Simulation summary

Li2CO3 in P63/m | PBE | conventional cell volume (Z = 2) 111.6 Å³